DFT (r2SCAN) run on Sc4Sn2C [I4/mmm, tetragonal] finished: ΔH_f = -0.9 eV atom⁻¹
vdW-DF run on CaPtP [P-6m2] (remark: doubtful: it includes the strain energy of another functional's geometry) finished: ΔH_f = -1.2 eV atom⁻¹
DFT (r2SCAN) run on CsRhTeO6 [P312, trigonal] finished: ΔH_f = -1.1 eV atom⁻¹
DFT (r2SCAN) run on Sr2LaIn3 [Cmmm, orthorhombic] finished: ΔH_f = -0.6 eV atom⁻¹